Simulation summary

formula	symmetry	system	theory	remark	result	expt.
RbBrO4	Pnma	-	DFT-r2SCAN	-	Pugh's ratio B/G 2.34; speed of longitudinal sound waves 2.78 km s⁻¹; transverse sound velocity 1.45 km s⁻¹; mean sound velocity v_m 1.62 km s⁻¹; Θ_D 184 K; κ_ph,min 0.46 W m-1 K-1	-
MgY2S3	P-3m1	(11-20) surface, d_slab = 7.6 Å	MS0	-	vacuum work function 2.43 eV	-
CuC2O2N2H10Cl2	P-1	-	r2SCAN+rVV10 and HSE06	-	optical dielectric constant 2.86; ionic dielectric constant 1.99; optical index n 1.69; birefringence 0.114; sub-bandgap reflectance 0.066; electronic polarisability 15.9 Å³ per formula unit	-
horváthite-(Y) (NaY(CO3)F2)	-	-	DFT-r2SCAN	-	vibrational Helmholtz free energy at 50 K 80 meV/atom; vibrational Helmholtz free energy at 100 K 78 meV/atom; vibrational Helmholtz free energy at 200 K 67 meV/atom; vibrational Helmholtz free energy at 298 K 49 meV/atom; vibrational Helmholtz free energy at 600 K -41 meV/atom; vibrational Helmholtz free energy at 1000 K -214 meV/atom	-
C2H3F2NO	P21/c	-	r2SCAN+rVV10	-	G-modulus 11.4 GPa; tensile modulus 28.4 GPa; ν 0.25; crystal density 1.97 g/cm3; incompressibility K 17.7 GPa; universal anisotropy 1.6	-
Mn2Pd5Pt2	P-1	-	DFT-r2SCAN	-	24 component of the elastic stiffness tensor in Voigt notation 18.2 GPa; 25 component of the elastic stiffness tensor in Voigt notation 7.5 GPa; 26 component of the elastic stiffness tensor in Voigt notation -4.5 GPa; 34 component of the elastic stiffness tensor in Voigt notation -8.8 GPa; 35 component of the elastic stiffness tensor in Voigt notation -23.3 GPa; 36 component of the elastic stiffness tensor in Voigt notation -21.3 GPa	-
a-Ge0.14As0.12Se0.74	-	-	r2SCAN with HSE06's shift	a learned potential made the glass	refractive index (1550 nm) 2.503	-
bixbyite In2O3	-	Si–F complex (Si_In–F_i)	DFT-HSE06	the host may rearrange around Si_In–F_i(+1); Si_In–F_i can rearrange into a lower defect; F_i(+1) can rearrange into a lower defect; F_i can rearrange into a lower defect	complex binding energy (Fermi level at the host's own trapped hole's level, positive if bound) 0.92 eV	-
VCoAs	F-43m	-	DFT-r2SCAN	-	net magnetization 0.33 μB per atom	-
c-Si	-	Au–Na complex (Au_Si–Na_i)	DFT-HSE06	at or just beyond a band edge in HSE06	E(2+/+) - E_VBM -0.07 eV; E_CBM - E(2+/+) 1.21 eV	-
Ti3TaN4	Pm-3m	(1 1 0) surface, outermost layer a half layer of Ti2N2, subsurface TiTaN2	DFT-r2SCAN	-	outward displacement of the outermost Ti atoms relative to the slab centre -0.26 Å; outward displacement of the outermost N atoms relative to the slab centre -0.05 Å	-
WMn2Pd9	P4/mmm	-	DFT-r2SCAN	-	magnitude of the Mn spin magnetic moment with spin-orbit coupling 4.22 μB	-
CsHoCoSe3	Cmcm	-	r2SCAN+rVV10	without LO-TO splitting	highest optical phonon frequency at Γ 250 cm⁻¹	-
CoAl3O6	R3	-	r2SCAN+U	-	wavenumber of the most intense infrared band 590 cm⁻¹; intensity of the strongest infrared line 3054 km/mol; ΣI_IR 7770 km/mol; highest polar longitudinal optical phonon frequency 844 cm⁻¹	-
Sc2Fe3Ga	R-3m	-	r2SCAN + spin-orbit coupling	-	Sc orbital moment for magnetization along the c axis -0.003 μB; orbital moment per Sc atom (M ∥ a) -0.001 μB	-
LiHF2	R-3m	-	DFT-PBEsol	-	calculated min. direct gap 8.299 eV	-
TiIr3Ga2	P4/mmm	-	DFT-r2SCAN	-	Bader volume averaged over Ti sites 9.0 Å³; Bader volume averaged over Ir sites 18.9 Å³; Bader volume averaged over Ga sites 9.8 Å³	-
larnite (Ca2SiO4)	-	-	DFT-r2SCAN	-	G-modulus 56 GPa; tensile modulus 145 GPa	Ca2SiO4 (phase not stated): Young's modulus = 140 GPa
BaAuF6	C2/m	-	DFT-r2SCAN	-	formation energy -2.22 eV atom⁻¹	-
BaMg6Ge2	P4/mmm	-	DFT-r2SCAN	-	N(E_F) 0.25 per eV per atom	-
NaCaGeBr5	C2/c	-	r2SCAN+rVV10	-	hole effective mass at 9° from the a* axis 0.46 mₑ; m* of holes at 9° from the c-axis 3.6 mₑ; m_h* (∥ b) 9.5 mₑ	-
C6H6CdN4O4	P-1	p-type conduction	HSE06 + spin-orbit coupling	The holes are so heavy that they may hop rather than move in bands, which the calculation assumes	maximum power factor per unit relaxation time (PF/τ) at 300 K 4.7 ×10¹⁰ W/(m K² s); maximum power factor per unit relaxation time (PF/τ) at 600 K 3.8 ×10¹⁰ W/(m K² s); maximum power factor per unit relaxation time (PF/τ) at 900 K 3.6 ×10¹⁰ W/(m K² s)	-
P2/c GdTaO4(11-1) on I-42d SiO2(001)	-	-	r2SCAN+rVV10 with HSE06 band edges	4f levels left out	band offset VBM(GdTaO4) − VBM(SiO2) 0.668 eV; band offset CBM(GdTaO4) − CBM(SiO2) -1.56 eV	-
CaTe2O5	Pbcn	-	DFT-r2SCAN	-	V_zz at the Ca nucleus -0.80 ×10²¹ V/m²; asymmetry parameter η of the Ca EFG tensor 0.43; magnitude of e²qQ/h at the Ca site 0.787 MHz; frequency of the uppermost Ca NQR line 0.166 MHz; V_zz at the Te nucleus -49.2 ×10²¹ V/m²; asymmetry parameter η of the Te EFG tensor 0.61	-